Computed values

| Crystal | Space group | Case | Theory | Result |
|---|---|---|---|---|
| AgZrHf2 | P4/mmm, No. 123 | in the unit cell of Hf2NbAg | PBEsol | electronic density of states near the Fermi level (within about 0.2 eV) 1.203 states/eV per atom; mean magnitude of the group velocity on the Fermi surface 3.452 10⁵ m/s; isotropically averaged Drude plasma energy 5.238 eV; in-plane Drude plasma frequency 5.615 eV; Drude plasma frequency for light polarized along c 4.387 eV; product of resistivity and electron mean free path, averaged over directions 7.720 10⁻¹⁶ Ω m² |
| Ni9MnHf2 | P4/mmm, No. 123 | - | r2SCAN | plasma energy ħω_p 3.22 eV; vF,rms 3.53 ×10⁵ m/s; electrical resistivity times electron MFP 20.3 ×10⁻¹⁶ Ω m²; minimum plasma energy ħω_p 2.41 eV; ħω_p (max) 3.56 eV; resistivity–mean free path product along the best axis 16.6 ×10⁻¹⁶ Ω m² |